According to r2SCAN, YScRhCu (space group F-43m, no. 216) (remark: metallic, and in good metals electrons carry most of the heat) has a Pugh's ductility index (B/G) of 3.23, a speed of longitudinal sound waves of 4.71 km s⁻¹, a transverse speed of sound of 2.21 km s⁻¹, a Debye-averaged speed of sound of 2.48 km s⁻¹, a Debye temp. of 279 K and a minimal lattice thermal conductivity (k_min) of 0.72 W m⁻¹ K⁻¹.
According to r2SCAN, Nb2Mn3Ge (space group R-3m, no. 166) (remark: metallic, and in good metals electrons carry most of the heat) has a Pugh's ductility index (B/G) of 1.19, a speed of longitudinal sound waves of 5.81 km s⁻¹, a transverse speed of sound of 3.65 km s⁻¹, a Debye-averaged speed of sound of 4.02 km s⁻¹, a Debye temp. of 488 K and a minimal lattice thermal conductivity (k_min) of 1.2 W m⁻¹ K⁻¹.
At the r2SCAN level, Mg6Zn5In (space group P2/m) (remark: metallic, and in good metals electrons carry most of the heat) shows a Pugh's ductility index (B/G) of 3.00, a speed of longitudinal sound waves of 4.21 km s⁻¹, a transverse speed of sound of 2.02 km s⁻¹, a Debye-averaged speed of sound of 2.27 km s⁻¹, a Debye temp. of 257 K and a minimal lattice thermal conductivity (k_min) of 0.66 W m⁻¹ K⁻¹.
At the r2SCAN level, SrRu2Sn2B (space group P4/mmm, no. 123) (remark: metallic, and in good metals electrons carry most of the heat) shows a Pugh's ductility index (B/G) of 1.51, a speed of longitudinal sound waves of 5.17 km s⁻¹, a transverse speed of sound of 3.07 km s⁻¹, a Debye-averaged speed of sound of 3.40 km s⁻¹, a Debye temp. of 378 K and a minimal lattice thermal conductivity (k_min) of 0.88 W m⁻¹ K⁻¹.
At the r2SCAN level, TaVAl (space group Amm2, no. 38) (remark: metallic, and in good metals electrons carry most of the heat) shows a Pugh's ductility index (B/G) of 1.89, a speed of longitudinal sound waves of 5.65 km s⁻¹, a transverse speed of sound of 3.15 km s⁻¹, a Debye-averaged speed of sound of 3.50 km s⁻¹, a Debye temp. of 420 K and a minimal lattice thermal conductivity (k_min) of 1.1 W m⁻¹ K⁻¹.
At the r2SCAN level, CeAcSbO2 (space group I4mm) (remark: metallic, and in good metals electrons carry most of the heat) shows a Pugh's ductility index (B/G) of 1.90, a speed of longitudinal sound waves of 3.57 km s⁻¹, a transverse speed of sound of 1.99 km s⁻¹, a Debye-averaged speed of sound of 2.21 km s⁻¹, a Debye temp. of 232 K and a minimal lattice thermal conductivity (k_min) of 0.52 W m⁻¹ K⁻¹.
At the r2SCAN level, TiRhZn2 (space group Pmmn) (remark: metallic, and in good metals electrons carry most of the heat) shows a Pugh's ductility index (B/G) of 2.45, a speed of longitudinal sound waves of 5.37 km s⁻¹, a transverse speed of sound of 2.76 km s⁻¹, a Debye-averaged speed of sound of 3.09 km s⁻¹, a Debye temp. of 380 K and a minimal lattice thermal conductivity (k_min) of 1.0 W m⁻¹ K⁻¹.
According to r2SCAN, V3RuRh4 (space group Amm2) (remark: metallic, and in good metals electrons carry most of the heat) has a Pugh's ductility index (B/G) of 2.27, a speed of longitudinal sound waves of 6.29 km s⁻¹, a transverse speed of sound of 3.31 km s⁻¹, a Debye-averaged speed of sound of 3.71 km s⁻¹, a Debye temp. of 464 K and a minimal lattice thermal conductivity (k_min) of 1.3 W m⁻¹ K⁻¹.
According to r2SCAN, FeRh4Pt (space group P4/mmm) (remark: metallic, and in good metals electrons carry most of the heat) has a Pugh's ductility index (B/G) of 2.01, a speed of longitudinal sound waves of 5.62 km s⁻¹, a transverse speed of sound of 3.07 km s⁻¹, a Debye-averaged speed of sound of 3.43 km s⁻¹, a Debye temp. of 425 K and a minimal lattice thermal conductivity (k_min) of 1.1 W m⁻¹ K⁻¹.
According to r²SCAN+rVV10, Ba3Pd2Bi4 (space group C2/m, no. 12) (remark: metallic, and in good metals electrons carry most of the heat) has a Pugh's ductility index (B/G) of 2.33, a speed of longitudinal sound waves of 2.91 km s⁻¹, a transverse speed of sound of 1.52 km s⁻¹, a Debye-averaged speed of sound of 1.70 km s⁻¹, a Debye temp. of 157 K and a minimal lattice thermal conductivity (k_min) of 0.32 W m⁻¹ K⁻¹.
At the r2SCAN level, Y6NiSn2 (space group P-62m) (remark: metallic, and in good metals electrons carry most of the heat) shows a Pugh's ductility index (B/G) of 2.60, a speed of longitudinal sound waves of 4.10 km s⁻¹, a transverse speed of sound of 2.07 km s⁻¹, a Debye-averaged speed of sound of 2.32 km s⁻¹, a Debye temp. of 229 K and a minimal lattice thermal conductivity (k_min) of 0.50 W m⁻¹ K⁻¹.
According to r2SCAN, TiV2Mn3 (space group P4/mmm) (remark: metallic, and in good metals electrons carry most of the heat) has a Pugh's ductility index (B/G) of 0.74, a speed of longitudinal sound waves of 4.98 km s⁻¹, a transverse speed of sound of 3.46 km s⁻¹, a Debye-averaged speed of sound of 3.76 km s⁻¹, a Debye temp. of 473 K and a minimal lattice thermal conductivity (k_min) of 1.2 W m⁻¹ K⁻¹.